1. AlB<sub>7</sub>N<sub>8</sub> (#187): PBE+D3(BJ) conventional cell volume (Z = 1) 155.1 Å³
2. Pd<sub>2</sub>Pt<sub>2</sub>Co (#107): GGA-PBEsol unit cell volume (Z = 2) 140.1 Å³, volume per atom 14.01 Å³
3. Zn2HgSe2Te (Cm): Stillinger-Weber (force field) cell volume V 311.4 Å³, number of formula units Z 2, volume per atom 25.95 Å³
4. AlIn<sub>2</sub>P<sub>3</sub> (#36): PET-OMat-S (machine-learned potential) unit cell volume 585.6 Å³, number of formula units Z 4
5. In<sub>3</sub>Zn<sub>8</sub>Sr<sub>3</sub> (#71): r²SCAN volume of the conventional unit cell 614.3 Å³, number of atoms in the cell 28
6. CdZn3Se3Te (Cm): r²SCAN volume of the conventional unit cell 410.2 Å³, number of atoms in the cell 16
7. PdCaSiN (#129): PET-OMAD-S (machine-learned potential) volume of the conventional unit cell 124.3 Å³, number of formula units Z 2
8. TiZrO<sub>4</sub> (#166): MACE-MPA-0 (machine-learned potential) volume of the unit cell (hexagonal axes, 18 atoms) 187.8 Å³, volume per atom 10.43 Å³
9. Cd<sub>3</sub>Mg<sub>2</sub>Se<sub>3</sub>Te<sub>2</sub> (#160): GGA-PBEsol volume of the conventional unit cell (hexagonal axes) 893.8 Å³, number of atoms in the cell 30
10. LiNbO3-type ZnGeO<sub>3</sub> (#161): r2SCANh volume of the conventional unit cell (hexagonal axes, Z = 6) 282.8 Å³
11. RhCaAsF (#129): r2SCAN+D3(BJ) unit cell volume 130.0 Å³, number of formula units Z 2
12. Sn<sub>5</sub>Pd (#140): r²SCAN volume of the unit cell (Z = 4) 611.8 Å³, volume per atom 25.49 Å³
13. Mo<sub>3</sub>Rb<sub>2</sub>O<sub>10</sub> (#15): r²SCAN unit cell volume (60 atoms) 1059 Å³, volume per atom 17.65 Å³
14. RhCs<sub>2</sub>F<sub>4</sub>Cl<sub>2</sub> (#139): GGA-PBEsol cell volume V 412.9 Å³, number of atoms in the cell 18
15. CsNa2NpO5 (Immm): r²SCAN unit cell volume (18 atoms) 294.5 Å³
16. PtPdSi2 (Pmc21): PET-OMat-S (machine-learned potential) unit-cell volume 121.6 Å³, number of formula units Z 2
17. Heusler CrFe2Ga (Fm-3m): GGA-PBEsol volume of the conventional unit cell 176.6 Å³, number of atoms in the cell 16
18. AlYO<sub>3</sub> (#167): BLYP unit cell volume (hexagonal axes, Z = 6) 323.1 Å³
19. TiZr<sub>2</sub>Pb<sub>3</sub>O<sub>9</sub> (#6): SevenNet-0+D3(BJ) (machine-learned potential) cell volume 214.3 Å³, number of atoms in the cell 15
20. VZr<sub>3</sub>HfN<sub>5</sub> (#107): GGA-PBEsol (remark: not the ground state) conventional cell volume 224.4 Å³, number of formula units Z 2
21. VB (#141): PET-OMAD-S (machine-learned potential) unit-cell volume 141.6 Å³, number of atoms in the cell 16
22. L12 Ni<sub>3</sub>Ti (#221): SCAN conventional cell volume (Z = 1) 44.96 Å³, volume per atom 11.24 Å³
23. ZnLi<sub>2</sub>SiS<sub>4</sub> (#121): vdW-DF2 unit cell volume 323.2 Å³, number of atoms in the cell 16
24. beta-FeSe (P4/nmm): RPBE volume of the conventional unit cell (4 atoms) 112.0 Å³